Simulation summary

Formula, Symmetry, System, Functional, Highest power factor over relaxation time (300 K) [×10¹⁰ W/(m K² s)], Highest power factor over relaxation time (600 K) [×10¹⁰ W/(m K² s)], Highest power factor over relaxation time (900 K) [×10¹⁰ W/(m K² s)]
SnAu₂K₂S₄, P1̄, p-type transport, HSE06 + spin-orbit coupling, 4.4, 8.2, 9.6
orthorhombic TaAgO₃, -, p-type transport, r2SCAN + spin-orbit coupling, 19, 27, 26